Ga4Bi3N (Pm-3m) was studied in BEEF-vdW, where its mean atomic volume equals 25 A^3/atom.
GaIn5P5As (P3m1) ((11-20) in-plane biaxial strain of -1%) was studied in PET-OMat-S (machine-learned potential), where its mean atomic volume equals 26 A^3/atom.
Within MACE-MPA-0 (machine-learned potential), Cu3In (Pm-3m) is found to have a mean atomic volume of 14 A^3/atom.
Within rVV10, CrGa2S4 (P-3m1) (+0.75% biaxial strain in the (0001) plane) is found to have a mean atomic volume of 21 A^3/atom.
Within r2SCAN, Pu3NiCs2O12 (R-3m) is found to have a mean atomic volume of 17 A^3/atom.
Zn4FeSc (F-43m) was studied in r2SCAN, where its mean atomic volume equals 15 A^3/atom.
Within PBEsol, NiCoO2 (R-3m) (+1.2% biaxial strain in the (0001) plane) is found to have a mean atomic volume of 9 A^3/atom.
Hf2Cr2AlC3 (P63/mmc) was studied in MACE-MPA-0 (machine-learned potential), where its mean atomic volume equals 12 A^3/atom.